Computed values

formula  symmetry  functional  result
K3Y2PuS6 (potassium yttrium plutonium sulfide)  C2/m  r²SCAN+rVV10  electrons per atom (filled shells, K 3p) 6.0; band centre from the valence band top (filled shells, K 3p) -14.06 eV; electrons per atom (filled shells, Y 4d) 1.7; electrons per atom (filled shells, Pu 6d) 2.0; electrons per atom (filled shells, Pu 5f) 5.3; band centre from the valence band top (filled shells, Pu 5f) -0.58 eV
La2Pd3Sn4Ge  P-4m2  DFT (r2SCAN)  electrons per atom (filled shells, Ge 4p) 2.7; band centre from the Fermi level (filled shells, Ge 4p) -3.85 eV
Na2AgPuI6 (sodium silver plutonium iodide)  R3  r²SCAN+U  electrons per atom (filled shells, Ag 4d) 10; band centre from the valence band top (filled shells, Ag 4d) -2.56 eV; electrons per atom (filled shells, Pu 6d) 2.0; electrons per atom (filled shells, Pu 5f) 5.3; band centre from the valence band top (filled shells, Pu 5f) -1.00 eV; electrons per atom (filled shells, I 5p) 5.4
Ba3Au8Sn3  C2/m  DFT (r2SCAN)  electrons per atom (filled shells, Sn 5p) 3.1; band centre from the Fermi level (filled shells, Sn 5p) -3.04 eV
AuTe2Se  C2/m  r²SCAN+rVV10  electrons per atom (filled shells, Au 5d) 9.5; band centre from the Fermi level (filled shells, Au 5d) -5.00 eV; electrons per atom (filled shells, Te 5s) 1.9; band centre from the Fermi level (filled shells, Te 5s) -11.51 eV; electrons per atom (filled shells, Te 5p) 4.0; band centre from the Fermi level (filled shells, Te 5p) -3.52 eV
Ni12In3Sb (nickel indium antimonide)  P4/mmm  DFT (r2SCAN)  electrons per atom (filled shells, Sb 5s) 1.6; band centre from the Fermi level (filled shells, Sb 5s) -10.83 eV; electrons per atom (filled shells, Sb 5p) 3.5; band centre from the Fermi level (filled shells, Sb 5p) -5.34 eV
BaCa2Pt  Cmcm  DFT (r2SCAN)  electrons per atom (filled shells, Ba 5p) 6.0; band centre from the Fermi level (filled shells, Ba 5p) -14.19 eV; electrons per atom (filled shells, Pt 5d) 9.5; band centre from the Fermi level (filled shells, Pt 5d) -3.05 eV
ScTaC (scandium tantalum carbide)  Pmmn  DFT (r2SCAN)  electrons per atom (filled shells, Sc 3d) 1.8; band centre from the Fermi level (filled shells, Sc 3d) -1.80 eV; electrons per atom (filled shells, Ta 5d) 3.8; band centre from the Fermi level (filled shells, Ta 5d) -3.10 eV; electrons per atom (filled shells, C 2p) 3.4; band centre from the Fermi level (filled shells, C 2p) -4.05 eV
KCaCrO4 (potassium calcium chromium oxide)  P21/m  r²SCAN+U  electrons per atom (filled shells, K 3p) 6.0; band centre from the valence band top (filled shells, K 3p) -13.57 eV; electrons per atom (filled shells, Cr 3d) 4.0; band centre from the valence band top (filled shells, Cr 3d) -5.09 eV; electrons per atom (filled shells, O 2p) 4.9; band centre from the valence band top (filled shells, O 2p) -3.99 eV
In2UBr2Cl4  C2/m  r²SCAN+U  electrons per atom (filled shells, In 5s) 1.9; band centre from the valence band top (filled shells, In 5s) -1.98 eV; electrons per atom (filled shells, In 5p) 0.7; electrons per atom (filled shells, U 6d) 2.2; electrons per atom (filled shells, U 5f) 2.8; band centre from the valence band top (filled shells, U 5f) -0.76 eV
Ag-Al compound Ag3Al  R3  DFT (r2SCAN)  electrons per atom (filled shells, Ag 4d) 9.8; band centre from the Fermi level (filled shells, Ag 4d) -5.32 eV; electrons per atom (filled shells, Al 3p) 2.8; band centre from the Fermi level (filled shells, Al 3p) -3.67 eV
C25H32F6NO2PRu  P1  r²SCAN+rVV10  electrons per atom (filled shells, N 2p) 3.8; band centre from the valence band top (filled shells, N 2p) -4.88 eV; electrons per atom (filled shells, H 1s) 0.7; band centre from the valence band top (filled shells, H 1s) -5.27 eV; electrons per atom (filled shells, Ru 4d) 6.8; band centre from the valence band top (filled shells, Ru 4d) -1.02 eV